DFT results

La3RhZn (C2/m) by r2SCAN => real part of the relative permittivity at 633 nm -5.8, imaginary permittivity ε″ at 633 nm 20
intermetallic TiPd12Bi3 (P4/mmm) by r2SCAN => real part of the relative permittivity at 633 nm -0.30, imaginary permittivity ε″ at 633 nm 36
intermetallic Ti2Ni (I4/mcm) by r2SCAN => real part of the relative permittivity at 633 nm -0.90, imaginary permittivity ε″ at 633 nm 21
intermetallic CoRh2Al4 (P4/mmm) by r2SCAN => real part of the relative permittivity at 633 nm -3.5, imaginary permittivity ε″ at 633 nm 14
intermetallic TiNbMoAl (P4mm) by r2SCAN => real part of the relative permittivity at 633 nm 9.2, imaginary permittivity ε″ at 633 nm 34
intermetallic Sr3Cu4Zn4 (Immm) by r2SCAN => real part of the relative permittivity at 633 nm -13, imaginary permittivity ε″ at 633 nm 10
intermetallic MgIn2 (C2/m) by r2SCAN => real part of the relative permittivity at 633 nm -40, imaginary permittivity ε″ at 633 nm 15
intermetallic TiFePtGa (F-43m) by r2SCAN => real part of the relative permittivity at 633 nm 5.8, imaginary permittivity ε″ at 633 nm 18
intermetallic Pd2AgAl (P4/mmm) by r2SCAN => real part of the relative permittivity at 633 nm -9.7, imaginary permittivity ε″ at 633 nm 9.5
iridium (P63/mmc) by r2SCAN => real part of the relative permittivity at 633 nm -33, imaginary permittivity ε″ at 633 nm 42
intermetallic NbMn4In (F-43m) by r2SCAN => real part of the relative permittivity at 633 nm -5.5, imaginary permittivity ε″ at 633 nm 31
intermetallic NbMn4Ru (F-43m) by r2SCAN => real part of the relative permittivity at 633 nm 4.0, imaginary permittivity ε″ at 633 nm 38
intermetallic TaVW2 (F-43m) by r2SCAN => real part of the relative permittivity at 633 nm 2.9, imaginary permittivity ε″ at 633 nm 21
V3C2 (vanadium carbide) (R-3c) by r2SCAN => real part of the relative permittivity at 633 nm -0.44, imaginary permittivity ε″ at 633 nm 25
SrNi4C2 (strontium nickel carbide) (Cmmm) by r2SCAN => real part of the relative permittivity at 633 nm 0.17, imaginary permittivity ε″ at 633 nm 13
intermetallic SrLaRh2Ga4 (Amm2) by r2SCAN => real part of the relative permittivity at 633 nm -3.2, imaginary permittivity ε″ at 633 nm 14
FePaAsN (P4/nmm) by r2SCAN => real part of the relative permittivity at 633 nm 0.04, imaginary permittivity ε″ at 633 nm 17
V2WB6 (vanadium tungsten boride) (P6/mmm) by r2SCAN => real part of the relative permittivity at 633 nm -14, imaginary permittivity ε″ at 633 nm 17
intermetallic NiRuGa2 (Fm-3m) by r2SCAN => real part of the relative permittivity at 633 nm 1.4, imaginary permittivity ε″ at 633 nm 18
La2Rh5P2 (P4/mmm) by r2SCAN => real part of the relative permittivity at 633 nm -0.96, imaginary permittivity ε″ at 633 nm 20
intermetallic Sr2LaPt4Ga3 (P-4m2) by r2SCAN => real part of the relative permittivity at 633 nm -3.1, imaginary permittivity ε″ at 633 nm 13
intermetallic In3Ga4 (I4/mmm) by r2SCAN => real part of the relative permittivity at 633 nm -50, imaginary permittivity ε″ at 633 nm 17
intermetallic La3RuPt2Sn3 (P-62m) by r2SCAN => real part of the relative permittivity at 633 nm 2.9, imaginary permittivity ε″ at 633 nm 19
Pt4Cu3 (R3) by r2SCAN => real part of the relative permittivity at 633 nm -16, imaginary permittivity ε″ at 633 nm 24